Simulation summary

compound, symmetry, case, functional, result
CuAu-ordered GaAlN2, P-4m2, "N on Ga's site, in the growth that favours it most", r²SCAN with HSE06 band edges, formation energy with Fermi level at valence band top (charge +2) 6.13 eV; formation energy with Fermi level at valence band top (charge +1) 7.13 eV; formation energy with Fermi level at valence band top (charge 0) 9.28 eV; formation energy with Fermi level at valence band top (charge -1) 11.65 eV; formation energy with Fermi level at valence band top (charge -2) 15.58 eV
cubic TlMnF3, No. 221, -, r²SCAN+U, electron density of states mass 1.1 m_e; effective density of conduction states at 300 K 3e+19 per cm³; distance to the next conduction band of its spin 1.16 eV; hole mass 12 m_e; hole density of states mass 37 m_e; effective density of valence states at 300 K 5.5e+21 per cm³